First-principles data

formula  space group  case  method  remark  result
ordered Sc2Sn0.5Ge0.5N  P-6m2  -  r2SCAN  -  elastic constant (C11) 235 GPa; elastic constant (C12) 67.1 GPa; elastic constant (C13) 66.1 GPa; elastic constant (C33) 246 GPa; elastic constant (C44) 82.6 GPa
LiZrCoSi  F-43m  on the lattice of LiZrIrSi  LDA (VWN)  doubtful  mean electron mass 3.40 m_e
Ba2CdAs2  Cmc2_1  -  r²SCAN + SOC  The undoped crystal's own electrons and holes change the coefficient by 10 μV/K or more up to 10¹⁸ per cm³ at 900 K, and the second set's often at heavier doping and lower temperature too. Those values hang on the gap, and on giving electrons and holes the same relaxation time. r2SCAN usually makes a gap too narrow. HSE06 gives these bands a gap of 1.03 eV  undoped conductivity over relaxation time (a, 600 K) 0.0014 ×10¹⁸ per Ω m s; undoped conductivity over relaxation time (a, 900 K) 0.035 ×10¹⁸ per Ω m s; undoped conductivity over relaxation time (b, 600 K) 0.0014 ×10¹⁸ per Ω m s; undoped conductivity over relaxation time (b, 900 K) 0.030 ×10¹⁸ per Ω m s; undoped conductivity over relaxation time (c, 600 K) 0.0011 ×10¹⁸ per Ω m s; undoped conductivity over relaxation time (c, 900 K) 0.028 ×10¹⁸ per Ω m s
ordered In0.5Al0.5Se  C2/c  hole carriers  r²SCAN + SOC  The undoped crystal's own electrons and holes change the coefficient by 10 μV/K or more up to 10¹⁸ per cm³ at 600 K and up to 10¹⁹ at 900 K, and the second set's often at heavier doping and lower temperature too. Those values, of which some even have their sign reversed, hang on the gap, and on giving electrons and holes the same relaxation time. r2SCAN usually makes a gap too narrow. HSE06 gives these bands a gap of 0.56 eV  Seebeck coefficient at 600 K (doping 1e+18 per cm³) 187 μV/K; Seebeck coefficient at 600 K (doping 1e+19 per cm³) 343 μV/K; Seebeck coefficient at 600 K (doping 1e+20 per cm³) 171 μV/K; Seebeck coefficient at 600 K (doping 1e+21 per cm³) 61 μV/K
C11H13BrN2O2S2  P-1  -  HSE06  -  calculated band gap 2.9 eV
InS(010)/CaI2(0001)  -  -  r²SCAN+rVV10 with HSE06 band edges  -  valence offset (film less substrate) 0.168 eV; conduction offset (film less substrate) -2.22 eV
Ti3Rh4Ga  Pmma  -  r2SCAN  -  mean interband ε2 from 800 to 2500 nm 37
FeIrAl2  Fm-3m  -  r2SCAN  -  calculated band gap with spin-orbit coupling 0.00 eV
Mg2Zn11  Pm-3  -  r2SCAN  -  mean Bader charge (Mg) 1.59 e; mean Bader charge (Zn) -0.29 e
Y2Pd3AgGa4  P-4m2  -  r2SCAN  -  colour CIELAB (L*) 81; colour CIELAB (a*) 1; colour CIELAB (b*) 11; colour CIELAB (C*) 11
La3Co4Ge4  I-43m  -  r2SCAN  -  shear modulus 54.4 GPa; Young's modulus 137 GPa; Poisson ratio 0.26; density 7.60 g/cm³; hydrostatic bulk modulus 96.1 GPa; universal anisotropy index 0.10
spinel MgRh2O4  -  -  r²SCAN shifted to the HSE06 gap  -  onset of direct absorption at 10 per μm 3.51 eV; direct absorption at 589 nm 0.00 per μm; efficiency of an ideal solar cell 0.5 μm thick by direct absorption 2.4 %
Ta2FeSi2  C2/m  -  r2SCAN  -  states at the Fermi level per eV per atom of its element (Ta 5d) 0.54; states at the Fermi level per eV per atom of its element (Fe 3d) 0.80; states at the Fermi level per eV per atom of its element (Si 3p) 0.068
SrBePH  P3m1  -  LDA  -  energy of formation -0.9 eV/atom
Li3Sc3HfSe8  R-3m  -  r2SCAN  -  electron density of states mass 0.85 m_e; effective density of conduction states at 300 K 2e+19 per cm³; distance to the next conduction band 0.03 eV; hole mass 0.53 m_e; hole density of states mass 1.3 m_e; effective density of valence states at 300 K 3.8e+19 per cm³
Bi2Se3(0001)/Na2Se(111)  -  -  r²SCAN+rVV10 with HSE06 band edges  -  valence offset (film less substrate) -0.667 eV; conduction offset (film less substrate) -3.39 eV